First-principles data

r2SCAN run on Co₄Al₅Si [C2/m, no. 12] finished: single-crystal elastic constant C46 = -11.8 GPa